## MgZrN2 in Pnma, orthorhombic
r2SCAN results
S_vib at 50 K: 2.4 J/(mol K)
S_vib at 100 K: 11.6 J/(mol K)
S_vib at 200 K: 38.8 J/(mol K)
S_vib at 298 K: 64.8 J/(mol K)
S_vib at 600 K: 124.0 J/(mol K)
S_vib at 1000 K: 172.4 J/(mol K)

## NbSnTeS2Se in Cm, monoclinic
PBEsol+DMFT results
γ: 7.878 mJ/(mol K²)

## SiOS in I41/a, tetragonal
a learned potential, quasi-harmonic to first order, at constant pressure, without any electrons' part, on a structure that the potential relaxed and DFT didn't results
Cp at room temperature (MLIP): 52.5 J/(mol K)

## La2Pt3InSn4 in P-4m2, tetragonal
r2SCAN results
E_hull: 61 meV atom⁻¹
cohesive energy: 4.90 eV/atom
D(EF): 0.34 per eV per atom
Sommerfeld constant without mass enhancement: 7.9 mJ/(mol K²)
ρ: 10.25 g/cc
SOC-corrected formation energy: -0.848 eV/atom

## Sc2SbTe in P63/mmc, hexagonal
r2SCAN+rVV10, harmonic, at constant volume results
Cv (r2SCAN, harmonic, T = 298 K): 94.8 J/(mol K)

## TaPt3 in P21/m, monoclinic
r2SCAN results
E_hull: 0.0 meV atom⁻¹
cohesive energy: 7.02 eV/atom
D(EF): 0.32 per eV per atom
Sommerfeld constant without mass enhancement: 3.04 mJ/(mol K²)
ρ: 20.4 g/cc
SOC-corrected formation energy: -0.750 eV/atom

## ZrMoNi2Ge4 in P4mm, tetragonal
PBEsol+DMFT results
γ: 17.496 mJ/(mol K²)

## Ta6CrRh in I4/mmm, tetragonal
r2SCAN results
E_hull: 59 meV atom⁻¹
cohesive energy: 7.21 eV/atom
D(EF): 0.59 per eV per atom
Sommerfeld constant without mass enhancement: 11.12 mJ/(mol K²)
ρ: 15.47 g/cc
SOC-corrected formation energy: -0.135 eV/atom

## cesium uranyl bromide (Cs2UO2Br4) in P21/c, monoclinic
r2SCAN+rVV10 results
S_vib at 50 K: 100.8 J/(mol K)
S_vib at 100 K: 202.5 J/(mol K)
S_vib at 200 K: 331.2 J/(mol K)
S_vib at 298 K: 411.3 J/(mol K)
S_vib at 600 K: 560.7 J/(mol K)
S_vib at 1000 K: 673.2 J/(mol K)

## ZrS2 in P21/m
r2SCAN results
lowest zone-center optical phonon frequency (negative if imaginary): 112.2 cm-1
direction-averaged CLTE at room temperature: 8.809 ×10⁻⁶ K⁻¹
heat-capacity-weighted average of the mode Grüneisen parameters at room temperature: 1.170
Cp (300 K): 67.74 J/(mol K)
absolute entropy at 298.15 K: 79.68 J/(mol K)
experiment: ZrS2 (P-3m1): linear thermal expansion coefficient = 11.7 10⁻⁶/K (300 to 1273 K), heat capacity = 68.8 J/(mol K) (298 K), standard entropy = 18.7 cal/(mol K) (298 K)

## phosphorus (P) in Imma, orthorhombic
r2SCAN results
E_hull: 116 meV atom⁻¹
cohesive energy: 3.29 eV/atom
D(EF): 0.07 per eV per atom
Sommerfeld constant without mass enhancement: 0.17 mJ/(mol K²)
ρ: 3.21 g/cc
experiment: P (white, I-43m): cohesive energy = 75.18 kcal/mol (enthalpy of atomisation at 298.15 K), density = 1.81 g/cm³

## HoHg in Pm-3m, cubic
r2SCAN results
remark: 4f levels left out
E_hull: 0.0 meV atom⁻¹
D(EF): 0.65 per eV per atom
Sommerfeld constant without mass enhancement: 3.08 mJ/(mol K²)
ρ: 12.26 g/cc
SOC-corrected formation energy: -0.616 eV/atom

## MgGa6Al5Nb3O24 in Cm
r2SCAN, harmonic results
band-edge frequency ratio f_upper/f_lower of the first phononic bandgap calculated with r2SCAN (1 if no gap exists): 1
r2SCAN ZPE: 78.5 meV atom⁻¹
lattice vibrational entropy (r2SCAN, T = 298 K): 593 J/(mol K)

## BaSrAuGe2Si in Fmmm, orthorhombic
r2SCAN results
E_hull: 8 meV atom⁻¹
cohesive energy: 3.99 eV/atom
D(EF): 0.15 per eV per atom
Sommerfeld constant without mass enhancement: 2.10 mJ/(mol K²)
ρ: 6.35 g/cc
SOC-corrected formation energy: -0.718 eV/atom

## Ta3AsSe3 in P63/m, hexagonal
r2SCAN results
E_hull: 0.0 meV atom⁻¹
cohesive energy: 5.71 eV/atom
D(EF): 0.35 per eV per atom
Sommerfeld constant without mass enhancement: 5.74 mJ/(mol K²)
ρ: 9.47 g/cc
SOC-corrected formation energy: -0.811 eV/atom

## TaPd5Cu2 in I4/mmm, tetragonal
r2SCAN results
E_hull: 0.0 meV atom⁻¹
cohesive energy: 4.85 eV/atom
D(EF): 0.31 per eV per atom
Sommerfeld constant without mass enhancement: 5.92 mJ/(mol K²)
ρ: 12.25 g/cc
SOC-corrected formation energy: -0.317 eV/atom